Computed values

formula, theory, E_b^BSE (lowest singlet exciton) [eV], exciton singlet–triplet splitting [meV], first bright exciton's oscillator strength in its most strongly absorbed polarisation [per nm³], first bright exciton's total oscillator strength [per nm³], energy spacing from the lowest singlet exciton (S_1) to the first nondark one [meV], first bright exciton energy above S_1 [meV]
monoclinic Bi2O3, the Bethe-Salpeter equation (on r2SCAN's bands), 0.205, 83.1, 0.8, 0.26, 26, 26